Q: What does r2SCAN meta-GGA give for gamma-potassium carbonate?
A: The phonon free energy F_ph(50 K) is 81 meV/atom, the phonon free energy F_ph(100 K) is 78 meV/atom, the phonon free energy F_ph(200 K) is 63 meV/atom, the phonon free energy F_ph(298 K) is 40 meV/atom, the phonon free energy F_ph(600 K) is -63 meV/atom and the phonon free energy F_ph(1000 K) is -252 meV/atom.

Q: What does r2SCAN meta-GGA give for CrFeP in Pnma?
A: The phonon free energy F_ph(50 K) is 55 meV/atom, the phonon free energy F_ph(100 K) is 54 meV/atom, the phonon free energy F_ph(200 K) is 46 meV/atom, the phonon free energy F_ph(298 K) is 29 meV/atom, the phonon free energy F_ph(600 K) is -61 meV/atom and the phonon free energy F_ph(1000 K) is -237 meV/atom.

Task: estimate the r2SCAN meta-GGA result for MgS (magnesium sulfide) in P6_3mc.
Answer: phonon free energy F_ph(50 K) 46 meV/atom, phonon free energy F_ph(100 K) 44 meV/atom, phonon free energy F_ph(200 K) 31 meV/atom, phonon free energy F_ph(298 K) 10 meV/atom, phonon free energy F_ph(600 K) -97 meV/atom and phonon free energy F_ph(1000 K) -296 meV/atom

Q: What does r2SCAN meta-GGA give for Ba3Al2Si2 in Immm?
A: The phonon free energy F_ph(50 K) is 28 meV/atom, the phonon free energy F_ph(100 K) is 23 meV/atom, the phonon free energy F_ph(200 K) is 0.0 meV/atom, the phonon free energy F_ph(298 K) is -34 meV/atom, the phonon free energy F_ph(600 K) is -181 meV/atom and the phonon free energy F_ph(1000 K) is -434 meV/atom.

Q: What does r2SCAN meta-GGA give for NiAl3 in Pnma?
A: The phonon free energy F_ph(50 K) is 46 meV/atom, the phonon free energy F_ph(100 K) is 44 meV/atom, the phonon free energy F_ph(200 K) is 33 meV/atom, the phonon free energy F_ph(298 K) is 13 meV/atom, the phonon free energy F_ph(600 K) is -90 meV/atom and the phonon free energy F_ph(1000 K) is -285 meV/atom.

Q: What does r2SCAN meta-GGA give for pyrite platinum pernitride?
A: The phonon free energy F_ph(50 K) is 100 meV/atom, the phonon free energy F_ph(100 K) is 100 meV/atom, the phonon free energy F_ph(200 K) is 95 meV/atom, the phonon free energy F_ph(298 K) is 85 meV/atom, the phonon free energy F_ph(600 K) is 26 meV/atom and the phonon free energy F_ph(1000 K) is -103 meV/atom.

Task: estimate the r²SCAN+U result for SrCo3(P2O7)2 in P2_1/c.
Answer: phonon free energy F_ph(50 K) 90 meV/atom, phonon free energy F_ph(100 K) 88 meV/atom, phonon free energy F_ph(200 K) 81 meV/atom, phonon free energy F_ph(298 K) 67 meV/atom, phonon free energy F_ph(600 K) -8 meV/atom and phonon free energy F_ph(1000 K) -159 meV/atom

Q: What does r²SCAN+rVV10 give for ordered CdSe0.2S0.8 in R3m?
A: The phonon free energy F_ph(50 K) is 29 meV/atom, the phonon free energy F_ph(100 K) is 23 meV/atom, the phonon free energy F_ph(200 K) is 0.0 meV/atom, the phonon free energy F_ph(298 K) is -34 meV/atom, the phonon free energy F_ph(600 K) is -182 meV/atom and the phonon free energy F_ph(1000 K) is -436 meV/atom.

Q: What does r2SCAN meta-GGA give for rock-salt ZnO in Fm-3m?
A: The phonon free energy F_ph(50 K) is 50 meV/atom, the phonon free energy F_ph(100 K) is 48 meV/atom, the phonon free energy F_ph(200 K) is 37 meV/atom, the phonon free energy F_ph(298 K) is 17 meV/atom, the phonon free energy F_ph(600 K) is -83 meV/atom and the phonon free energy F_ph(1000 K) is -275 meV/atom.

Q: What does r²SCAN+rVV10 give for Ga2AlSb3 in I-4m2?
A: The phonon free energy F_ph(50 K) is 30 meV/atom, the phonon free energy F_ph(100 K) is 24 meV/atom, the phonon free energy F_ph(298 K) is -30 meV/atom, the phonon free energy F_ph(600 K) is -173 meV/atom and the phonon free energy F_ph(1000 K) is -422 meV/atom.

Task: estimate the r²SCAN+U result for Ca3CoIrO6 in C2/c.
Answer: phonon free energy F_ph(50 K) 57 meV/atom, phonon free energy F_ph(100 K) 55 meV/atom, phonon free energy F_ph(200 K) 45 meV/atom, phonon free energy F_ph(298 K) 26 meV/atom, phonon free energy F_ph(600 K) -69 meV/atom and phonon free energy F_ph(1000 K) -252 meV/atom

Q: What does r2SCAN meta-GGA give for Rb2Zn3S4 in Ibam?
A: The phonon free energy F_ph(50 K) is 30 meV/atom, the phonon free energy F_ph(100 K) is 25 meV/atom, the phonon free energy F_ph(200 K) is 3 meV/atom, the phonon free energy F_ph(298 K) is -30 meV/atom, the phonon free energy F_ph(600 K) is -172 meV/atom and the phonon free energy F_ph(1000 K) is -421 meV/atom.

Q: What does r2SCAN meta-GGA give for rock-salt sodium fluoride?
A: The phonon free energy F_ph(50 K) is 43 meV/atom, the phonon free energy F_ph(100 K) is 42 meV/atom, the phonon free energy F_ph(200 K) is 30 meV/atom, the phonon free energy F_ph(298 K) is 9 meV/atom, the phonon free energy F_ph(600 K) is -96 meV/atom and the phonon free energy F_ph(1000 K) is -294 meV/atom.

Q: What does r2SCAN meta-GGA give for Er(SeO3)F in P2_1/c?
A: The phonon free energy F_ph(50 K) is 62 meV/atom, the phonon free energy F_ph(100 K) is 60 meV/atom, the phonon free energy F_ph(200 K) is 49 meV/atom, the phonon free energy F_ph(298 K) is 30 meV/atom, the phonon free energy F_ph(600 K) is -66 meV/atom and the phonon free energy F_ph(1000 K) is -248 meV/atom.

Q: What does r2SCAN meta-GGA give for Na2ZnO2 in P21/c?
A: The phonon free energy F_ph(50 K) is 49 meV/atom, the phonon free energy F_ph(100 K) is 47 meV/atom, the phonon free energy F_ph(200 K) is 35 meV/atom, the phonon free energy F_ph(298 K) is 14 meV/atom, the phonon free energy F_ph(600 K) is -90 meV/atom and the phonon free energy F_ph(1000 K) is -286 meV/atom.

Task: estimate the r2SCAN meta-GGA result for Ba4GeP in P4/mmm.
Answer: phonon free energy F_ph(50 K) 14 meV/atom, phonon free energy F_ph(100 K) 5 meV/atom, phonon free energy F_ph(200 K) -29 meV/atom, phonon free energy F_ph(298 K) -75 meV/atom, phonon free energy F_ph(600 K) -260 meV/atom and phonon free energy F_ph(1000 K) -566 meV/atom

Task: estimate the r²SCAN+U result for MgNiF5 in P2_1/c.
Answer: phonon free energy F_ph(50 K) 59 meV/atom, phonon free energy F_ph(100 K) 58 meV/atom, phonon free energy F_ph(200 K) 48 meV/atom, phonon free energy F_ph(298 K) 31 meV/atom, phonon free energy F_ph(600 K) -61 meV/atom and phonon free energy F_ph(1000 K) -238 meV/atom

Q: What does r²SCAN+U give for Ca3YTi4O12 in Pm?
A: The phonon free energy F_ph(50 K) is 62 meV/atom, the phonon free energy F_ph(100 K) is 61 meV/atom, the phonon free energy F_ph(200 K) is 54 meV/atom, the phonon free energy F_ph(298 K) is 38 meV/atom, the phonon free energy F_ph(600 K) is -46 meV/atom and the phonon free energy F_ph(1000 K) is -213 meV/atom.

Q: What does r2SCAN meta-GGA give for ordered Sc0.125Ga0.875N in Cm?
A: The phonon free energy F_ph(50 K) is 77 meV/atom, the phonon free energy F_ph(100 K) is 76 meV/atom, the phonon free energy F_ph(200 K) is 69 meV/atom, the phonon free energy F_ph(298 K) is 55 meV/atom, the phonon free energy F_ph(600 K) is -20 meV/atom and the phonon free energy F_ph(1000 K) is -174 meV/atom.

Task: estimate the r²SCAN+rVV10 result for LiHSO4 in P21/c.
Answer: phonon free energy F_ph(50 K) 126 meV/atom, phonon free energy F_ph(100 K) 124 meV/atom, phonon free energy F_ph(200 K) 116 meV/atom, phonon free energy F_ph(298 K) 103 meV/atom, phonon free energy F_ph(600 K) 34 meV/atom and phonon free energy F_ph(1000 K) -104 meV/atom

Q: What does r²SCAN+rVV10 give for BiTeI (bismuth telluroiodide) in P3m1?
A: The phonon free energy F_ph(50 K) is 12 meV/atom, the phonon free energy F_ph(100 K) is 2 meV/atom, the phonon free energy F_ph(200 K) is -34 meV/atom, the phonon free energy F_ph(298 K) is -82 meV/atom, the phonon free energy F_ph(600 K) is -273 meV/atom and the phonon free energy F_ph(1000 K) is -588 meV/atom.

Q: What does r2SCAN meta-GGA give for CaAg2P4O12 in P4/nbm?
A: The phonon free energy F_ph(50 K) is 88 meV/atom, the phonon free energy F_ph(100 K) is 86 meV/atom, the phonon free energy F_ph(200 K) is 76 meV/atom, the phonon free energy F_ph(298 K) is 60 meV/atom, the phonon free energy F_ph(600 K) is -23 meV/atom and the phonon free energy F_ph(1000 K) is -184 meV/atom.

Task: estimate the r2SCAN meta-GGA result for La2O2(O2) in Immm.
Answer: phonon free energy F_ph(50 K) 52 meV/atom, phonon free energy F_ph(100 K) 50 meV/atom, phonon free energy F_ph(200 K) 37 meV/atom, phonon free energy F_ph(298 K) 16 meV/atom, phonon free energy F_ph(600 K) -88 meV/atom and phonon free energy F_ph(1000 K) -283 meV/atom

Q: What does r²SCAN+U give for CaNiP4O12 in C2/c?
A: The phonon free energy F_ph(50 K) is 97 meV/atom, the phonon free energy F_ph(100 K) is 95 meV/atom, the phonon free energy F_ph(200 K) is 88 meV/atom, the phonon free energy F_ph(298 K) is 75 meV/atom, the phonon free energy F_ph(600 K) is 3 meV/atom and the phonon free energy F_ph(1000 K) is -143 meV/atom.

Q: What does r2SCAN meta-GGA give for RuGa3 in P42/mnm?
A: The phonon free energy F_ph(50 K) is 31 meV/atom, the phonon free energy F_ph(100 K) is 27 meV/atom, the phonon free energy F_ph(200 K) is 8 meV/atom, the phonon free energy F_ph(298 K) is -21 meV/atom, the phonon free energy F_ph(600 K) is -155 meV/atom and the phonon free energy F_ph(1000 K) is -392 meV/atom.

Task: estimate the r2SCAN meta-GGA result for T′-Pr2CuO4 in I4/mmm.
Answer: phonon free energy F_ph(50 K) 53 meV/atom, phonon free energy F_ph(100 K) 51 meV/atom, phonon free energy F_ph(200 K) 40 meV/atom, phonon free energy F_ph(298 K) 20 meV/atom, phonon free energy F_ph(600 K) -79 meV/atom and phonon free energy F_ph(1000 K) -268 meV/atom

Task: estimate the r²SCAN+U result for CoF2 in Fm-3m.
Answer: phonon free energy F_ph(50 K) 50 meV/atom, phonon free energy F_ph(100 K) 49 meV/atom, phonon free energy F_ph(200 K) 38 meV/atom, phonon free energy F_ph(298 K) 19 meV/atom, phonon free energy F_ph(600 K) -80 meV/atom and phonon free energy F_ph(1000 K) -269 meV/atom

Q: What does r2SCAN meta-GGA give for La3Cu4P4O2 in I4/mmm?
A: The phonon free energy F_ph(50 K) is 37 meV/atom, the phonon free energy F_ph(100 K) is 33 meV/atom, the phonon free energy F_ph(200 K) is 16 meV/atom, the phonon free energy F_ph(298 K) is -12 meV/atom, the phonon free energy F_ph(600 K) is -138 meV/atom and the phonon free energy F_ph(1000 K) is -364 meV/atom.

Q: What does r²SCAN+rVV10 give for ordered Mg0.5Cd0.5Se in Pmc2_1?
A: The phonon free energy F_ph(50 K) is 28 meV/atom, the phonon free energy F_ph(100 K) is 22 meV/atom, the phonon free energy F_ph(200 K) is -1 meV/atom, the phonon free energy F_ph(298 K) is -35 meV/atom, the phonon free energy F_ph(600 K) is -182 meV/atom and the phonon free energy F_ph(1000 K) is -437 meV/atom.

Q: What does r2SCAN meta-GGA give for TaBO4 in I41/amd?
A: The phonon free energy F_ph(50 K) is 101 meV/atom, the phonon free energy F_ph(100 K) is 101 meV/atom, the phonon free energy F_ph(200 K) is 96 meV/atom, the phonon free energy F_ph(298 K) is 87 meV/atom, the phonon free energy F_ph(600 K) is 29 meV/atom and the phonon free energy F_ph(1000 K) is -98 meV/atom.

Q: What does r2SCAN meta-GGA give for colquiriite LiCAF?
A: The phonon free energy F_ph(50 K) is 61 meV/atom, the phonon free energy F_ph(100 K) is 60 meV/atom, the phonon free energy F_ph(200 K) is 51 meV/atom, the phonon free energy F_ph(298 K) is 34 meV/atom, the phonon free energy F_ph(600 K) is -54 meV/atom and the phonon free energy F_ph(1000 K) is -227 meV/atom.

Task: estimate the r2SCAN meta-GGA result for Hf6Co7Al16 in Fm-3m.
Answer: phonon free energy F_ph(50 K) 44 meV/atom, phonon free energy F_ph(100 K) 42 meV/atom, phonon free energy F_ph(200 K) 29 meV/atom, phonon free energy F_ph(298 K) 7 meV/atom, phonon free energy F_ph(600 K) -101 meV/atom and phonon free energy F_ph(1000 K) -304 meV/atom